Calculated properties

[PBEsol] FePt4Zn (space group P4/mmm, no. 123) (remark: another spin order may be lower): magnetic moment = 3.57 μB/formula unit
[r2SCAN] Ca2Lu3Co5C5 (space group P4_2, no. 77): magnetic moment = 0.00 μB/formula unit
[r2SCAN+rVV10] CsKPtTe2Se (space group P-1): magnetic moment = 0.00 μB/formula unit
[r2SCAN+U] CsPuVI6 (space group P312): magnetic moment = 8.00 μB/formula unit
[HSE06] CaCd15O16 (space group Im-3m, no. 229): magnetic moment = 0.00 μB/formula unit
[HSE12] SmNi2Ge2 (space group I4/mmm, no. 139) (remark: other calculations of this phase find no net moment): magnetic moment = 5.72 μB/formula unit
[HSE06] LaN2 (space group P-1, no. 2): magnetic moment = 0.00 μB/formula unit
[r2SCAN+rVV10] CsFeO2 (space group P212121): magnetic moment = 0.00 μB/formula unit